Computed values

| compound | symmetry | method | result |
|---|---|---|---|
| Ti4Se5S | #12 | r2SCAN | unit-cell volume 394.4 Å³; number of atoms in the cell 20 |
| B2O3 | #122 | r2SCAN | unit-cell volume (120 atoms) 6342 Å³ |
| willemite (Zn2SiO4) | - | LDA | unit-cell volume (hexagonal axes) 1511 Å³; number of atoms in the cell 126; volume per atom 11.99 Å³ |
| MnNb3S6 | P6322 | r2SCAN | unit-cell volume (Z = 2) 369.0 Å³ |
| Sr2TaAs3O12 | #162 | HSE06 | unit-cell volume (Z = 2) 466.2 Å³; volume per atom 12.95 Å³ |
| Pb2Sn | P-3m1 | r2SCAN | unit-cell volume (3 atoms) 90.24 Å³ |
| SrFe2O(PO4)2 | #62 | r2SCAN+U | unit-cell volume 702.2 Å³; number of atoms in the cell 56 |
| Zn2HgS2Se | #156 | MACE-MPA-0 (machine-learned potential) | unit-cell volume 140.3 Å³; number of formula units Z 1; volume per atom 23.39 Å³ |